Calculated properties

C<sub>4</sub>H<sub>12</sub>Cl<sub>4</sub>S<sub>2</sub>Sn (P2<sub>1</sub>/c)
functional: r2SCAN+rVV10
unit cell volume: 604.0 Å³
number of atoms in the cell: 46

In<sub>3</sub>Al<sub>2</sub>NAs<sub>4</sub> (R3m)
functional: GFN1-xTB (tight binding)
unit cell volume (hexagonal axes, 30 atoms): 667.4 Å³